Calculated properties

## tetragonal magnesium lanthanum silicide Mg<sub>4</sub>LaSi<sub>3</sub> in No. 123
PET-MAD-S 1.6 (machine-learned potential) results
lowest q = 0 optical phonon frequency ν<sub>opt</sub> (minus sign if imaginary): 99.25 cm^-1